Simulation summary

compound, space group, case, theory, remark, result
Ti₃Sb/ZnO (10-10) interface, -, -, r²SCAN with HSE06 band edges, this method failed its lab check, barrier height ΦBn -0.43 eV; barrier height ΦBp 2.93 eV
BaSrCe₂O₆, "P2₁/m, No. 11", -, r²SCAN + spin-orbit coupling, -, spin splitting ΔEVB 0.00 meV; spin-splitting parameter α of the valence band 0.00 eV Å; conduction band spin-splitting energy 0.00 meV; conduction-band spin-splitting constant α 0.00 eV Å
rhombohedral Ca3SiO5, R3m, "Ca vacancy, site 9b at 0.17 0.83 0.78", r²SCAN with HSE06 band edges, "The perfect crystal gains by a distortion that a defect or a carrier set off in another calculation, so it is probably unstable at 0 K, and these numbers are for the undistorted form", emission FWHM at 300 K for electron capture in charge state -1 0.71 eV
CuMgScTe₃, "P2₁/m, No. 11", -, r²SCAN+rVV10, -, mh* (∥ b) 0.18 mₑ; hole effective mass at 16° from the normal to the bc plane 2.9 mₑ; hole eff. mass (16° from c) 4.4 mₑ
SrCdZnSb2, P3m1, temperature: 300, "Boltzmann equation in PET-MAD, on a structure that the potential relaxed and DFT didn't", -, "coherence (tunnelling) conductivity normalised to total κL at 300 K (BTE, MLIP force constants) 8.01 %; 4ph share of the total scattering rate of heat-carrying phonons at 300 K (phonon BTE with an ML potential) 9.8 %; mean free path above which phonons carry half of the heat at 300 K (Boltzmann transport, machine-learned potential) 25.5 nm; lattice thermal conductivity along the a axis at 300 K from the Boltzmann transport equation with a machine learning interatomic potential 1.75 W/(m·K); lattice thermal conductivity along the b axis at 300 K from the Boltzmann transport equation with a machine-learning potential 1.75 W/(m·K); lattice thermal conductivity along the c axis at 300 K (BTE, MLIP) 0.88 W/(m·K)"
RaSc₂F₈, "C2/m, No. 12", -, r2SCAN, -, E_f -4.23 eV per atom
TiGeTe4, Cmc21, -, HSE06, -, calculated energy gap 0.62 eV
LiCa₃PtO₆, "R-3c, No. 167", -, r2SCAN, -, net spin moment 0.09 μB per atom
InSiTe, "R-3m, No. 166", holes, r²SCAN + spin-orbit coupling, "The undoped crystal's own electrons and holes change the coefficient by 10 μV/K or more up to 10¹⁸ per cm³ at 600 K and up to 10¹⁹ at 900 K, and the second set's often at heavier doping and lower temperature too. Those values, of which some even have their sign reversed, hang on the gap, and on giving electrons and holes the same relaxation time. r2SCAN usually makes a gap too narrow. HSE06 gives these bands a gap of 0.78 eV", maximum PF/τ at 300 K 3.8 ×10¹⁰ W/(m K² s); maximum PF/τ at 600 K 9.7 ×10¹⁰ W/(m K² s); maximum PF/τ at 900 K 17 ×10¹⁰ W/(m K² s)
NaAcTc₂O₈, "I-4, No. 82", -, r2SCAN, -, per-atom electron population of the occupied Ac(6d) states 1.0; band center ε_6d − E_VBM of occupied Ac states -5.61 eV; per-atom electron population of the occupied Ac(5f) states 0.4; band center ε_5f − E_VBM of occupied Ac states -4.90 eV; per-atom electron population of the occupied Tc(4d) states 4.4; band center ε_4d − E_VBM of occupied Tc states -6.43 eV
CoTe₅, "P2/m, No. 10", at 3 GPa, PBEsol, -, volume 25.9 A^3/atom
La2C3, I-43d, "(211) surface, ending in La over La and C and, on the other side, ending in La over C, C, La and C", r2SCAN, -, mean specific surface energy 0.90 J m-2; average isotropic surface stress (positive = tensile) 0.4 N/m